Computed values

Calculations on LaPd₂Rh₃ (space group P6/mmm) with r2SCAN yield an optical reflectivity R at 450 nm of 60 %, an optical reflectivity R at 550 nm of 64 %, an optical reflectivity R at 633 nm of 66 % and an optical reflectivity R at 650 nm of 66 %.